DFT results

Within rVV10, fayalite (Fe<sub>2</sub>SiO<sub>4</sub>) is found to have a ΔE<sub>f</sub> of -1.78 eV atom⁻¹. As measured, Fe2SiO4 (Pnma) has a formation enthalpy of -353.1 kcal/mol (298.15 K).
Within r²SCAN+rVV10, a MoSe<sub>2</sub>(0001) (P6<sub>3</sub>/mmc)/CdZnTe<sub>2</sub>(100) (P-4m2) [zincblende (110)] junction is found to have a work of interfacial separation of 0.22 J m⁻², a shortest interatomic distance across the interface of 3.51 Å and an interface dipole Δ of 0.02 eV.
InMgCa (space group I4/mmm) was studied in r2SCAN, where its density of states at the Fermi level equals 0.56 per eV per atom.
Within r²SCAN+rVV10, Pmc21 AlGaN2(100) on Fm-3m Cu(110) (remark: an idealized interface; this method failed its lab check) is found to have an inverse interfacial capacitance density including ionic relaxation of -1.5 m²/F and a relaxed-ion equivalent oxide thickness change ΔEOT of -0.5 Å.
Al<sub>2</sub>Y<sub>2</sub>GeSi (space group Amm2) was studied in r2SCAN, where its elastic constant C<sub>44</sub> equals 87.3 GPa, its elastic constant C<sub>55</sub> equals 59.4 GPa and its elastic constant C<sub>66</sub> equals 49.9 GPa.
CuPO3F (space group P-1) was studied in r2SCAN, where its rate of change of the band gap with pressure equals 37.9 meV/GPa, its calculated hydrostatic deformation potential of the gap (dE_g/dlnV) equals -0.94 eV, its calculated a<sub>V</sub> (lowest direct gap) equals -0.93 eV, its log-log slope of magnetic moment versus volume equals -0.03 and its inverse volume compressibility equals 24.9 GPa.
Within r²SCAN+rVV10, C<sub>14</sub>H<sub>15</sub>N<sub>3</sub>S (space group P-1) is found to have a calculated E<sub>g</sub>^dir of 2.89 eV.
The (110) surface of AlAs was studied in r2SCAN, where its surface energy per unit area equals 0.86 J m⁻².
Within CAM-B3LYP, ZnLi<sub>2</sub>Si (space group F-43m) is found to have a calculated min. direct gap of 4.005 eV.
The (0001) surface of PtNi (space group R-3m) (top layer Ni, then Pt) was studied in r2SCAN, where its work function φ equals 4.55 eV.
Pt<sub>5</sub>Fe<sub>2</sub> (space group C2/c) was studied in r2SCAN, where its magnetic moment per atom equals 1.21 Bohr magnetons per atom.
Within r²SCAN+rVV10, cubic N<sub>2</sub>O<sub>4</sub> is found to have an energy above the convex hull of 0.0 meV per atom, an E<sub>coh</sub> of 3.73 eV atom⁻¹ and a density of 2.09 g/cm³. Measurements on it find a density of 1.979 g/cm³ (solid, 78 K).
Within r²SCAN with HSE06 band edges, an O-on-Ge antisite defect in cubic antiperovskite Ca<sub>3</sub>GeO (in the growth regime where the defect forms most readily) (remark: further charges may be stable) is found to have a formation energy (E<sub>F</sub> = E<sub>g</sub>/2) of 3.03 eV.
The (10-10) surface of NaTb(SO<sub>4</sub>)<sub>2</sub>·H<sub>2</sub>O (space group P3<sub>1</sub>21) (top layer O, then 3 O, H (out of OH), a half layer of H, S, NaTbO, S, a half layer of H and OH, from the bulk band edges) was studied in r2SCAN (remark: 4f levels left out), where its surface electron affinity (EA) equals 1.11 eV.
HfF4 (space group C2/c) was studied in r2SCAN (remark: without LO-TO splitting), where its maximum zone-center phonon frequency (no LO-TO splitting) equals 679 cm^-1.
Within r2SCAN, YbSrH<sub>2</sub>Cl<sub>2</sub> (space group P4mm) is found to have a V<sub>zz</sub> at the Sr nucleus of 0.20 ×10²¹ V/m², an asymmetry parameter η of the Sr EFG tensor of 0.00, a magnitude of the Sr quadrupole coupling constant of 1.48 MHz, a highest nuclear quadrupole resonance frequency of strontium of 0.247 MHz, a V<sub>zz</sub> at the H nucleus of -0.04 ×10²¹ V/m² and an asymmetry parameter η of the H EFG tensor of 0.21.
Within HSE06, Sc2SnTe4 (space group C2/m) is found to have a calculated E<sub>g</sub>^dir of 0.99 eV, a calculated E<sub>gap</sub> with SO coupling of 0.27 eV and a calculated smallest same-k valence-to-conduction gap with SOC of 0.91 eV.
SrMnP<sub>2</sub>O<sub>8</sub> (space group C2/m) was studied in r²SCAN+U, where its largest spin magnetic moment in an atom-centered sphere equals 2.54 μ_B.
Within r2SCAN, RhBaAs<sub>2</sub> (space group Cmcm) is found to have a product of resistivity and electron mean free path along the least favourable axis of 31.7 ×10⁻¹⁶ Ω m².
InNpO<sub>6</sub>H<sub>2</sub> (space group P-1) was studied in r2SCAN, where its V<sub>zz</sub> at the In nucleus equals -14.4 ×10²¹ V/m², its asymmetry parameter η of the In EFG tensor equals 0.37, its magnitude of the In quadrupole coupling constant equals 268 MHz, its highest nuclear quadrupole resonance frequency of indium equals 44.2 MHz, its V<sub>zz</sub> at the Np nucleus equals -61.0 ×10²¹ V/m² and its asymmetry parameter η of the Np EFG tensor equals 0.37.
AuKTe (space group P6<sub>3</sub>/mmc) was studied in r²SCAN+rVV10, where its average net Bader charge per K atom equals 0.80 e, its average net Bader charge per Au atom equals -0.44 e and its average net Bader charge per Te atom equals -0.36 e.
Within r2SCAN, MgMnRh2 (space group P4/mmm) is found to have a magnitude of the Mn quadrupole coupling constant of 2.62 MHz, a highest nuclear quadrupole resonance frequency of manganese of 0.734 MHz, a V<sub>zz</sub> at the Rh nucleus of 1.45 ×10²¹ V/m² and an asymmetry parameter η of the Rh EFG tensor of 0.77.
IrPtAgO<sub>6</sub> (space group P-31c) was studied in HSE06, where its maximum absolute local magnetic moment on Ir (atomic-sphere integration) equals 0.95 μ_B, its maximum absolute local magnetic moment on O (atomic-sphere integration) equals 0.28 μ_B and its maximum absolute local magnetic moment on Pt (atomic-sphere integration) equals 0.14 μ_B.
Within r²SCAN+rVV10, Cd<sub>2</sub>P<sub>2</sub>Se<sub>6</sub> (space group R-3) is found to have an energy spacing of the two uppermost valence bands of 0.25 eV.
Within HSE06 with r²SCAN's spin-orbit shift, SnSe on GaS is found to have a calculated band gap E<sub>g</sub> of GaS of 3.30 eV and a calculated band gap E<sub>g</sub> of SnSe of 1.51 eV.
Within PBEsol, NiCo<sub>4</sub>Sc<sub>5</sub> (space group P4/mmm) ([100] axis strained uniaxially by +2.4%) is found to have a frequency of the lowest Γ-point optical mode (negative values denote imaginary frequencies) of 63.87 cm^-1.
Na<sub>4</sub>OI<sub>2</sub> (space group I4/mmm) was studied in r2SCAN, where its average electron effective mass equals 0.30 m_e.
Ga<sub>2</sub>PSe (space group P-3m1) was studied in HSE06, where its calculated E<sub>g</sub>^dir equals 1.40 eV.
YB4 (space group P4/mbm) was studied in Meep, on r²SCAN, where its wire-grid polarisation extinction ratio for 365 nm light equals 17.7 dB and its transmission of the wire grid at 365 nm equals 69 %.
Within r2SCAN, InCuPdBa (space group R3m) is found to have a plasma frequency ω<sub>p</sub> of 5.01 eV, an rms electron group velocity at E<sub>F</sub> of 6.60 ×10⁵ m/s, a ρλ of 14.6 ×10⁻¹⁶ Ω m², a smallest intraband plasma frequency of 2.40 eV, a largest intraband plasma frequency of 5.90 eV and a ρλ product along the best axis of 11.1 ×10⁻¹⁶ Ω m².
Within r²SCAN+U+rVV10, NiBr<sub>3</sub> (space group R-3) is found to have an orbital-resolved DOS at E<sub>F</sub> for Ni 3d (eV⁻¹ per Ni atom) of 0.37 and an orbital-resolved DOS at E<sub>F</sub> for Br 4p (eV⁻¹ per Br atom) of 1.11.
A disordered solid solution of SrMo<sub>0.5</sub>W<sub>0.5</sub>O<sub>4</sub> (space group I4<sub>1</sub>/a) was studied in HSE06, where its energy of the lowest conduction band near the k-point (0.36, 0.54, 0) above the valence-band top equals 5.61 eV.